When BaGe3 (#194) is calculated with GGA-PBEsol, the magnetic moment is 0.00 μB/formula unit.
When full-Heusler AuBiSr2 is calculated with r2SCAN+rVV10, the net magnetic moment per f.u. is 0.00 μB.
We ran B3LYP on Nowotny chimney-ladder Mn15Si26 (remark: in its own antiferromagnetic order) and found that its total spin moment per formula unit is 0.00 μB.
When Fe2Ni2PdPt3 (#65) is calculated with WC (remark: another spin order may be lower), the magnetic moment per formula unit is 9.12 μB.
When Co2O3Sr (#65) is calculated with r2SCAN meta-GGA (remark: doubtful; another spin order may be lower), the net magnetic moment is 2.67 μB/formula unit.
When MgP4Pd5 (#58) is calculated with r2SCAN+rVV10, the magnetic moment is 0.00 μB per formula unit.
We ran r2SCAN+U on AgF14Fe4 (#15) and found that its total spin moment is 0.00 μB/formula unit.
When AlLaS3 (#33) is calculated with r2SCAN+rVV10, the total magnetic moment is 0.00 μB/formula unit.
When AuGaO2 (#166) is calculated with HSE06 hybrid DFT, the magnetic moment per formula unit is 0.00 μB.
When Sc2TiZn3 (#65) is calculated with HSE06 hybrid DFT (remark: another spin order may be lower), the magnetic moment is 1.12 μB/formula unit.
We ran PBE+U on As4Gd3In2 (#58) and found that its magnetic moment per formula unit is 0.00 μB.
When NaHgBi (Pnma) is calculated with r2SCAN+rVV10, the net moment is 0.00 μB/formula unit.